r²SCAN+rVV10 run on Gd2SeBr2 in R-3m, rhombohedral finished: magnetic moment = 0.00 μB per formula unit
r²SCAN+rVV10 run on Co2OBr2 in Fddd finished: total magnetic moment per formula unit = 0.00 μB
BEEF-vdW run on SrZnVN3 in Cc, monoclinic finished: total magnetic moment per formula unit = 0.00 μB
DFT (r2SCAN) run on Sc6Cu2In in Immm finished: total spin moment = 0.78 μB/formula unit
hybrid DFT (HSE06) run on NaTaO2 in P63/mmc finished: net moment m per formula unit = 0.00 μB
r²SCAN+rVV10 run on chalcopyrite ZnGeSb2 finished: magnetic moment = 0.00 μB per formula unit
DFT (r2SCAN) run on WCrSi in Cmcm, orthorhombic finished: net moment per formula unit = 0.00 μB
r²SCAN+U+rVV10 run on Rb3Mn2Br7 in I4/mmm, tetragonal finished: net magnetic moment = 0.00 μB per formula unit
DFT (r2SCAN) run on Zr5Fe4Ru in P4/mmm, tetragonal finished: magnetic moment per formula unit = 0.00 μB
DFT (r2SCAN) run on La2NiAl7 in I41md finished: net moment = 0.00 μB/formula unit
DFT (r2SCAN) run on Mg2RhCu3 in R-3m, rhombohedral finished: total spin moment per formula unit = 0.00 μB
DFT (r2SCAN) run on CoPt9Sn2 in P4/mmm finished: magnetic moment = 0.00 μB per formula unit